First-principles data

crystal, space group, functional, result
Sn2ZrS4Te2, P-3m1, r2SCAN+rVV10, unit cell volume (Z = 1) 234.1 Å³
Mg3TiRh4, R-3m, PET-OMAD-S (machine-learned potential), "unit cell volume (hexagonal axes, Z = 3) 346.4 Å³; volume per atom 14.43 Å³"
Sr3TaNb2O9, P-3m1, r2SCAN+rVV10, unit cell volume 196.0 Å³; number of formula units Z 1
Pt7Ir, Fm-3m, GGA-PBEsol, unit cell volume 476.7 Å³; number of atoms in the cell 32